Computed values

Task: estimate the PBEsol result for LiRuF6 (space group R-3).
Answer: lowest Γ-point phonon frequency excluding acoustic modes (imaginary reported as negative) 66.96 cm^-1

Task: estimate the r2SCAN+rVV10 shifted to the HSE06 gap result for vacancy-ordered double perovskite Cs2TeBr6 (space group Fm-3m).
Answer: long-wavelength refractive index 2.19, high-frequency dielectric constant 4.80, optical constant n at 589 nm 2.40, photon energy at which the direct absorption coefficient reaches 1 μm⁻¹ 2.81 eV, calculated optical absorption onset relative to Eg 0.30 eV and photon energy at which the direct absorption coefficient reaches 10 μm⁻¹ 2.93 eV

Task: estimate the r²SCAN result for LaPdIn (space group P-62m).
Answer: average linear TEC at T = 100 K 12.4 ×10⁻⁶ K⁻¹, average linear TEC at T = 200 K 14.1 ×10⁻⁶ K⁻¹, average linear TEC at T = 300 K 14.4 ×10⁻⁶ K⁻¹, average linear TEC at T = 400 K 14.6 ×10⁻⁶ K⁻¹, average linear TEC at T = 500 K 14.7 ×10⁻⁶ K⁻¹ and average linear TEC at T = 700 K 14.8 ×10⁻⁶ K⁻¹

Q: What does r²SCAN give for Cr2MnRu (space group Pmmm)?
A: The interband contribution to ε2 at 0.5 eV is 49, the interband contribution to ε2 at 0.75 eV is 33, the interband contribution to ε2 at 1 eV is 33, the interband contribution to ε2 at 1.25 eV is 30, the interband contribution to ε2 at 1.5 eV is 25 and the interband contribution to ε2 at 2 eV is 24.